Computed values

With DFT (LDA), we obtain for substitutional Hf on the Zr site (Hf_{Zr}) in Ir3 Mg2 Zr1 (P2/m, No. 10) (sublattice concentration 1/8) (remark: doubtful: it includes the strain energy of another functional's geometry) a substitution energy of -0.32 eV.
Calculations on Eu1 O6 Ra1 Zr2 (P4/mmm, No. 123) with DFT-r2SCAN yield an energy above hull of 40 meV/atom, a cohesive energy of 6.71 eV/atom, a density of 7.39 g/cm³ and a formation energy with spin-orbit coupling of -3.501 eV/atom.